Computed values

Calculations on the Sr₂Cu₃O₄Cl₂(103) surface [I4/mmm, tetragonal] (top layer Cu, then O₂Cl, from the bulk band edges) with HSE06 yield a surface electron affinity (EA) of 2.7 eV.

With r2SCAN, we obtain for the spinel Ge₃N₄(111) surface (top layer a half layer of Ge, then 4 N, from the bulk band edges) a surface electron affinity (EA) of 3.3 eV.

With HSE06, we obtain for the (01-12) surface of Zr2Ru3Sb2 [R3m] (ending in half a plane of Ru over 2 Sb, from the bulk band edges) a surface electron affinity (EA) of 3.5 eV.

Calculations on the (10-11) surface of Ba2TeSe [R-3m] (ending in half a plane of Se over Ba, from the bulk band edges) with HSE06 yield a surface electron affinity (EA) of 2.8 eV.